formula & space group & system & theory & remark & result \\
\hline
KZnSb & P-6m2 & - & DFT (r2SCAN) & - & density 3.97 g/cm³; energy above competing phases 12 meV/atom; cohesive energy 2.13 eV/atom \\
Ba₄Mn₄Sn₃Ge & No. 107 & - & DFT (r2SCAN) & not the ground state & elastic constant C13 22.10 GPa; elastic constant C33 45.04 GPa; elastic constant C44 18.69 GPa; largest spin moment on one atom 4.449 μB; Poisson's ratio (Hill average) 0.230; longitudinal speed of sound in a polycrystal 3.411 km/s \\
KCoO₂ & No. 129 & - & GW (G₀W₀@r2SCAN) & - & theoretical least direct gap 2.89 eV; theoretical band gap with spin-orbit coupling 2.79 eV; quasiparticle weight at valence top 0.61; quasiparticle weight at conduction bottom 0.65 \\
HfRh₂Al₅ & No. 139 & - & DFT (r2SCAN) & - & field gradient Vzz (Hf) -4.39 ×10²¹ V/m²; field gradient's asymmetry (Hf) 0.00; quadrupole coupling size (Hf) 358 MHz; highest NQR line (Hf) 76.7 MHz; field gradient Vzz (Rh) 1.11 ×10²¹ V/m²; field gradient's asymmetry (Rh) 0.00 \\
Cs₂Li₂NpTe₄ & No. 12 & - & r2SCAN+rVV10 shifted to the HSE06 gap & - & theoretical onset above band gap 0.19 eV; onset of direct absorption at 10 per μm 1.93 eV; direct absorption at 589 nm 12 per μm; efficiency of an ideal solar cell 0.5 μm thick by direct absorption 27.0 % \\
YFeC2 & Amm2 & double counting: fixed, bands: pbesol, kelvin: 600 & PBEsol+DMFT at 600 K with a fixed double counting, paramagnetic & - & paramagnet's gap by DMFT 0.0 eV; mass enhancement by DMFT 1.61; electronic heat capacity coefficient γ by DMFT, per formula unit 13.4 mJ/(mol K²); paramagnet's largest lasting local moment along one axis by DMFT 0.61 μB; largest instantaneous local moment along one axis by DMFT 1.85 μB \\
Ba₂Pt₄InGa₃ & No. 115 & - & DFT (r2SCAN) & - & interband ε2 (3 eV) 8.7; interband ε2 (5 eV) 5.7 \\
Ti2Rh2BiSb & Pm & - & DFT (r2SCAN) & - & formation energy -0.77 eV/atom \\